When Tl5Hg2I4Br5 (No. 140) is calculated with r2SCAN+rVV10, the G is 8 GPa and the Young's modulus is 21 GPa. When ZnV2O4 (No. 88) (at 600 K) is calculated with r2SCAN+U, the a-axis lattice thermal conductivity is 11 W/m·K, the lattice contribution to the b-axis thermal conductivity is 11 W/m·K and the lattice thermal conductivity along the c axis is 12 W/m·K. When La2PdCuGe2 (No. 187) is calculated with r²SCAN, the bulk modulus K is 87 GPa. We ran r2SCAN+rVV10 on La5Te7 (C2/m) and found that its bulk modulus K is 48 GPa. We ran r2SCAN+U on FeGeF6 (No. 2) and found that its E_above_hull is 0.0 meV/atom and its density is 4.12 g/cm3. We ran AFQMC on NaInGeO4 (I-4) and found that its cohesive energy is 4.530 eV/atom. We ran AM05 on Ni3CN (No. 63) (remark: doubtful: it includes the strain energy of another functional's geometry) and found that its E_form is 0.4 eV/atom. When Nb3Fe5B2 (No. 127) is calculated with r²SCAN, the saturation magnetization is 0.041 T and the spin polarisation P(EF) is 9 %. We ran r2SCAN+D3(BJ)+SOC on K2BaSnI6 (No. 146) (remark: doubtful) and found that its reciprocal of the direction-averaged inverse hole effective mass is 1.534 m0. When Cd4Te3O11(TeO3) (P-1) is calculated with r2SCAN shifted to the HSE06 gap, the n∞ is 2.03, the ε∞ is 4.13, the real part of the complex refractive index at 589 nm is 2.09, the birefringence Δn at long wavelengths is 0.058, the Δn(589 nm) is 0.064 and the V-number is 25. We ran r2SCAN+U on SrCdCo2F8 (No. 65) and found that its E_form is -2.8 eV/atom. When PbSb2S4 (No. 166) is calculated with HSE, the theoretical band gap is 1.0 eV. Measurements on PbSb2S4 (zinkenite, F5_6 orthorhombic, Pnma) find a band gap of 1.38 eV (77 K, photoconductivity spectra). We ran r²SCAN on Ti4SnC2S (P-6m2) and found that its average Bader charge of Ti is 1.57 e, its average Bader charge of Sn is -0.87 e, its average Bader charge of C is -2.06 e and its average Bader charge of S is -1.30 e. We ran r2SCAN+rVV10 on Y3CTe2 (No. 15) and found that its C-site Vzz is 1.69 ×10²¹ V/m², its EFG asymmetry (C) is 0.10, its Te-site Vzz is 8.07 ×10²¹ V/m² and its EFG asymmetry (Te) is 0.73. We ran r²SCAN on Ca8PN4 (No. 216) and found that its bulk modulus K is 52 GPa. When MnF3 (No. 15) is calculated with r2SCAN+U, the elastic stiffness constant C11 is 55.8 GPa, the elastic stiffness constant C12 is -8.2 GPa, the elastic stiffness constant C13 is 36.1 GPa, the elastic stiffness constant C22 is 46.0 GPa, the elastic stiffness constant C23 is 17.6 GPa and the elastic stiffness constant C33 is 95.9 GPa.